First-principles data

r2SCAN meta-GGA predicts that Sc6AuZn5 [Cmmm] has a volume of the conventional unit cell (24 atoms) of 446.4 Å³.

rev-vdW-DF2 gives 2H-WSe2 [P63/mmc] a unit-cell volume (Z = 2) of 123.7 Å³.

DFT (PBE) predicts that anatase TiO2 [I4_1/amd] has a cell volume V (12 atoms) of 140.0 Å³.

BEEF-vdW gives SrReO3 [Imma] a unit-cell volume of 257.8 Å³ and a number of atoms in the cell of 20.

GFN1-xTB (tight binding) predicts that SbGa3P4 [I-42m] has a cell volume V of 381.4 Å³ and a number of atoms in the cell of 16.

MS2 predicts that LaAlGe [P6/mmm] has a conventional cell volume (Z = 2) of 143.7 Å³.

r2SCAN meta-GGA gives Hf5B12 [R-3m] a cell volume V (hexagonal axes, 51 atoms) of 526.8 Å³ and a volume per atom of 10.33 Å³.

MACE-MPA-0 (machine-learned potential) gives Fe12Pd3Pt [Im-3m] a volume of the unit cell (32 atoms) of 416.6 Å³.

HISS gives In3P2Sb [I4/mmm] a unit cell volume of 274.2 Å³ and a number of atoms in the cell of 12.

DFT-LDA gives CoNiP2 [Pmma] a unit cell volume (8 atoms) of 92.62 Å³.

DFT (PBEsol) gives TaNbSe5 [P4/nmm] a unit cell volume (Z = 2) of 399.4 Å³.

r2SCAN meta-GGA predicts that SrCd3O4 [Cmmm] has a unit cell volume (16 atoms) of 222.9 Å³ and a volume per atom of 13.93 Å³.

WC predicts that Sr2TiSnO6 [P4/mmm] has a volume of the unit cell of 127.6 Å³ and a number of atoms in the cell of 10.

DFT-LDA gives BaMg4Ga2Si [P4/mmm] a unit-cell volume of 181.2 Å³ and a number of atoms in the cell of 8.

HSEsol gives Mg2RhAu4 [I4/mmm] a unit cell volume of 246.3 Å³ and a number of formula units Z of 2.

DFT (PBEsol) gives Sc2AlC MAX phase a unit cell volume (Z = 2) of 137.4 Å³.

HSE06 hybrid DFT gives Cu2SiTe3 [Cc] a unit-cell volume of 631.2 Å³ and a number of formula units Z of 4.

r2SCAN meta-GGA gives Mg5Pt2Sn [R-3m] a cell volume (hexagonal axes, Z = 3) of 439.9 Å³.

DFT (PBEsol) gives RhCo [Pm] a conventional cell volume of 73.00 Å³, a number of atoms in the cell of 6 and a volume per atom of 12.17 Å³.

PET-OMat-S+D3(BJ) (machine-learned potential) gives SiS2 [P4_2/nmc] a unit cell volume (6 atoms) of 122.3 Å³.

PBE+D3(BJ) gives Sb2Se2Te [R-3m] a unit cell volume (hexagonal axes) of 418.4 Å³ and a number of atoms in the cell of 15.

MACE-MPA-0+D3(BJ) (machine-learned potential) gives MgZnO2 [P3m1] a cell volume V of 47.92 Å³, a number of formula units Z of 1 and a volume per atom of 11.98 Å³.

r2SCAN meta-GGA gives Sr2Ge3 [C2/m] a unit-cell volume (Z = 4) of 573.2 Å³.

DFT (PBEsol) gives Al4B3P3As4 [R3m] a volume of the conventional unit cell (hexagonal axes, 42 atoms) of 749.5 Å³.

MACE-MPA-0 (machine-learned potential) predicts that MnCo2Sn [P4/mmm] has a conventional cell volume (Z = 1) of 53.99 Å³.

rVV10 gives SnP [Cm] a conventional cell volume (8 atoms) of 220.6 Å³.

TM gives Ni2SnSb [P-6m2] a volume of the conventional unit cell of 66.47 Å³ and a number of formula units Z of 1.

HSE06 hybrid DFT gives Zn3PdCu4 [Im-3m] a volume of the unit cell of 211.0 Å³, a number of atoms in the cell of 16 and a volume per atom of 13.19 Å³.

r2SCAN meta-GGA gives face-centered cubic Pd a cell volume V of 60.00 Å³, a number of atoms in the cell of 4 and a volume per atom of 15.00 Å³.

r2SCAN meta-GGA predicts that La6CoIn2Ga [R-3] has a cell volume V (hexagonal axes) of 877.8 Å³ and a number of atoms in the cell of 30.

SevenNet-l3i5+D3(BJ) (machine-learned potential) predicts that CaHgAs [C2/m] has a cell volume of 300.4 Å³ and a number of atoms in the cell of 12.

PBEsol+D3 predicts that HgTe [F-43m] has a unit-cell volume (Z = 4) of 267.0 Å³.